First-principles data

When V2Mn3Al [#123] is calculated with DFT (r2SCAN) (remark: doubtful), the formation enthalpy is -0.30 eV/atom.

When Sr2MnPt3As4 [P-4m2] is calculated with DFT (r2SCAN), the formation enthalpy is -0.87 eV/atom.

When GaAl6N4As3 [#160] is calculated with BEEF-vdW (remark: doubtful: it includes the strain energy of another functional's geometry), the formation enthalpy is -0.44 eV/atom.

When FePtNi2 [#119] is calculated with SevenNet-0 (machine-learned potential), the formation enthalpy is -0.11 eV/atom.

We ran MACE-MPA-0 (machine-learned potential) on Pt3S8 [#148] (remark: doubtful: it relaxed to a cell whose proportions differ from the given one's by over 8%) and found that its formation enthalpy is -0.17 eV/atom.

We ran DFT (r2SCAN) on NdPt2Ge2 [#139] (remark: doubtful: the cell isn't fully relaxed) and found that its formation enthalpy is -0.90 eV/atom.

When Ca2Au4GaAl3 [P-4m2] is calculated with DFT (r2SCAN), the formation enthalpy is -0.66 eV/atom.

When Ir8PdPt [#83] is calculated with PET-OMat-S (machine-learned potential), the formation enthalpy is 0.06 eV/atom.

When ordered WSe0.25Te1.75 [#8] is calculated with rVV10, the formation enthalpy is -0.02 eV/atom.

When Y2CoPtO6 [P21/c] is calculated with r2SCAN+U, the formation enthalpy is -2.50 eV/atom.

We ran DFT (PBEsol) on GaB3N3As [#156] and found that its formation enthalpy is -0.24 eV/atom.

We ran DFT (PBEsol) on MnRu2Co3 [C2/m] (remark: doubtful) and found that its formation enthalpy is 0.14 eV/atom.

We ran DFT (r2SCAN) on CaIr12B6 [#166] and found that its formation enthalpy is -0.26 eV/atom.

We ran rev-vdW-DF2 on TiPt2Se6 [#12] and found that its formation enthalpy is -0.58 eV/atom.

When Sr3LaCo2Ta2O12 [#6] is calculated with r2SCAN+U, the formation enthalpy is -2.98 eV/atom.

When Ti2RhGe2 [#12] is calculated with DFT (r2SCAN), the formation enthalpy is -0.67 eV/atom.